Calculated properties

DFT (r2SCAN) run on tetragonal EuOsSi [P4/nmm] finished: volume magnetization μ0M = 1.31 T, DOS spin polarization at EF = 55 %
DFT (r2SCAN) run on rhombohedral Mo3Cr3Si2 [R32] finished: volume magnetization μ0M = 0.037 T, DOS spin polarization at EF = 2 %
DFT (r2SCAN) run on cubic Ba2YbSbO6 [Fm-3m] finished: volume magnetization μ0M = 0.079 T
DFT (r2SCAN) run on LaMnSbO [P4/nmm] finished: volume magnetization μ0M = 0.00 T